Computed values

Ge<sub>4</sub>IrNi<sub>3</sub> (Pm) was studied in DFT-r2SCAN, where its volume of the unit cell (8 atoms) equals 111.4 Å³.
Ni<sub>4</sub>Pd<sub>3</sub>Pt (I4/mmm) was studied in EAM (force field), where its unit cell volume equals 206.8 Å³ and its number of atoms in the cell equals 16.
Ba<sub>2</sub>Cl<sub>2</sub>O<sub>2</sub>Zn (C2/m) was studied in HSEsol, where its conventional cell volume equals 314.0 Å³ and its number of formula units Z equals 2.
Within DFT-r2SCAN, CsHO<sub>3</sub>Se (P-1) is found to have a volume of the conventional unit cell (12 atoms) of 215.2 Å³.
CaCuNiTe<sub>3</sub> (Pm) was studied in DFT-r2SCAN, where its unit cell volume (Z = 12) equals 1958 Å³.
Within PET-OMat-S (machine-learned potential), Al<sub>2</sub>NiTi (P3m1) is found to have a unit cell volume of 58.68 Å³ and a number of atoms in the cell of 4.
Within r2SCAN+rVV10, Li2SrSe2 (P-3m1) is found to have a volume of the unit cell of 114.5 Å³ and a number of formula units Z of 1.
Within SevenNet-l3i5 (machine-learned potential), Ga<sub>2</sub>PdRh<sub>3</sub> (P2/m) is found to have a cell volume V of 86.10 Å³ and a number of formula units Z of 1.
Li<sub>2</sub>NbO<sub>6</sub>Ta (R-3) was studied in SevenNet-0 (machine-learned potential), where its unit cell volume (hexagonal axes, 30 atoms) equals 330.0 Å³.
Within r2SCAN+rVV10, ZnSn3S4 (R3m) is found to have a unit cell volume (hexagonal axes, 24 atoms) of 614.9 Å³.
Within SevenNet-l3i5 (machine-learned potential), CaCH2O3Cl (C2/m) is found to have a cell volume V (Z = 4) of 394.2 Å³.
Within DFT-r2SCAN, P<sub>3</sub>Sr (C2/m) is found to have a volume of the conventional unit cell (Z = 4) of 361.4 Å³ and a volume per atom of 22.59 Å³.
AgRbTe (P4/nmm) was studied in HSE06+D3, where its volume of the unit cell equals 181.6 Å³, its number of formula units Z equals 2 and its volume per atom equals 30.26 Å³.
Br<sub>3</sub>CdClK<sub>2</sub> (Cm) was studied in PET-OMAD-S (machine-learned potential), where its cell volume V equals 428.0 Å³ and its number of formula units Z equals 2.
Within DFT-PBEsol, BrNSn (P4/nmm) is found to have a unit-cell volume of 120.7 Å³ and a number of atoms in the cell of 6.
Within DFT-r2SCAN, ErCo3Si2 (C2/m) is found to have a unit cell volume of 490.3 Å³ and a number of atoms in the cell of 36.